Simulation summary

With r²SCAN, we obtain for BeCdSn2P4 in I-4 (remark: signs depend on the cell's orientation) a piezoelectric strain coefficient (d14) of 0.1 pC/N, a piezoelectric strain coefficient (d15) of 0.1 pC/N, a piezoelectric strain coefficient (d31) of 0.4 pC/N and a piezoelectric strain coefficient (d36) of 0.3 pC/N.